Computed values

r2SCAN predicts that Mn₃Mo₃N in Fd3̄m has a unit cell volume of 1434 Å³ and a number of formula units Z of 16.
r2SCAN gives Zn₉Pd₂Ba₃ in Immm a unit cell volume (28 atoms) of 626.9 Å³.
MS2 gives wurtzite MgSe in P63mc a unit cell volume of 105.0 Å³ and a number of atoms in the cell of 4.
HSE06+D3(BJ) gives C21H12OTe2 in P2/c (remark: doubtful: the cells may differ in a second way, such as a distortion that only some of them made, so their differences needn't come from the stated change) a unit cell volume (72 atoms) of 817.0 Å³ and a volume per atom of 11.35 Å³.